{"formula": "trigonal Al8P4As3Sb", "sg": "P3m1, No. 156", "xc": "MACE-MPA-0 (machine-learned potential)", "unit cell volume [Å³]": 363.6, "number of formula units Z": 1}
{"formula": "cubic MnNi7", "sg": "Fm-3m, No. 225", "xc": "r²SCAN", "unit cell volume (Z = 4) [Å³]": 346.6}
{"formula": "tetragonal Sc2Zr2Cu", "sg": "I4/mmm, No. 139", "xc": "MACE-MPA-0 (machine-learned potential)", "unit cell volume [Å³]": 209.6, "number of formula units Z": 2}
{"formula": "Ta4AlSi", "sg": "I422", "xc": "rSCAN", "unit cell volume (12 atoms) [Å³]": 198.2, "volume per atom [Å³]": 16.52}